crystal, space group, functional, remark, result
PtMgLi, "Cmcm, orthorhombic", DFT (PBEsol), -, unit cell volume (Z = 4) 181.6 Å³
Ti4MgCaO8, "Amm2, orthorhombic", DFT (PBEsol), -, unit-cell volume (Z = 2) 282.1 Å³
LiF·H2O, "P2, monoclinic", r2SCAN+rVV10, -, volume of the unit cell (Z = 1) 38.20 Å³
Cu2Rb3Br5Cl2, "I4/mmm, tetragonal", r2SCAN+rVV10, -, unit cell volume 676.3 Å³; number of atoms in the cell 24
Ti2Se3Te, "P3m1, trigonal", PBE+D3(BJ), -, unit-cell volume 133.2 Å³; number of formula units Z 1; volume per atom 22.20 Å³
Fe2CdSb2P6O24, "R-3, rhombohedral", PET-OMat-S (machine-learned potential), -, "volume of the conventional unit cell (hexagonal axes, Z = 3) 1382 Å³"
Pt3CoGeSi3, "Pm, monoclinic", DFT (PBE), -, unit cell volume (8 atoms) 117.9 Å³
SnSiGe2, "Cm, monoclinic", PET-OMAD-S (machine-learned potential), -, conventional cell volume 392.9 Å³; number of atoms in the cell 16
Cs4Ge3Br12, R-3m, r2SCAN+rVV10, -, unit cell volume (hexagonal axes) 1923 Å³; number of formula units Z 3
CuCo2AlO4, C2/m, PET-OMAD-S (machine-learned potential), -, cell volume V (Z = 2) 156.6 Å³
Ca2Au3Ga6, P-62m, r2SCAN meta-GGA, -, volume of the conventional unit cell 221.1 Å³; number of atoms in the cell 11
As2Te2Se, "P21/c, monoclinic", r2SCAN+D4, -, volume of the conventional unit cell 591.6 Å³; number of atoms in the cell 20
Ba2FeNbO6, P4/mmm, MACE-MPA-0 (machine-learned potential), not the ground state, volume of the unit cell 139.8 Å³; number of atoms in the cell 10
SiGe, P-6m2, AM05, -, unit cell volume 85.10 Å³; number of formula units Z 2; volume per atom 21.27 Å³
TiScSnLaO6, "F-43m, cubic", DFT (PBE), -, unit cell volume (Z = 4) 517.3 Å³; volume per atom 12.93 Å³
AlCu2BSe4, "I-4, tetragonal", r2SCAN meta-GGA, -, unit cell volume 307.3 Å³; number of formula units Z 2
Ti8Si, "I4/mmm, tetragonal", r2SCAN meta-GGA, -, unit cell volume (Z = 2) 296.5 Å³
LaV3SiBi, Pmmn, r2SCAN meta-GGA, -, volume of the unit cell (Z = 8) 997.4 Å³
GaFeMnMo, "F-43m, cubic", HSE12, -, conventional cell volume 194.1 Å³; number of formula units Z 4
B2 RuHf, "Pm-3m, cubic", DFT (PBE), -, cell volume V 34.35 Å³; number of atoms in the cell 2
Ga3NiCo, "P3m1, trigonal", r2SCAN meta-GGA, -, conventional cell volume (Z = 1) 67.35 Å³
Nb2BeO4, "Pmc21, orthorhombic", DFT (PBE), -, volume of the conventional unit cell 150.9 Å³; number of atoms in the cell 14
RbYbF3, Pm-3m, DFT (PBE), -, cell volume 98.40 Å³; number of atoms in the cell 5
Mn4WTi, "F-43m, cubic", r2SCAN-L, -, cell volume V (Z = 4) 296.7 Å³; volume per atom 12.36 Å³